Simulation summary

Calculations on 2H-silver gallate with r2SCAN yield a rms displacement along one axis at 298 K (Ag) of 0.088 Å, a rms displacement along one axis at 298 K (Ga) of 0.066 Å and a rms displacement along one axis at 298 K (O) of 0.072 Å.